Simulation summary

monoclinic PbBi(OH)Te2·2H2O (Cm) by HSE06 with spin-orbit coupling => fraction of the CBM spin texture along a single axis (HSE06) 62 %, CB-edge spin splitting Δ_c from HSE06 22 meV, energy gap E_g from the HSE06 hybrid functional with spin–orbit interaction 0.81 eV, spin splitting at the top of the valence band with the HSE06 hybrid functional 56 meV, linear-in-k spin-splitting parameter of the conduction band edge from HSE06 0.77 eV Å, HSE06-calculated overall uniaxial share of spin polarisation at the conduction band edge 61 %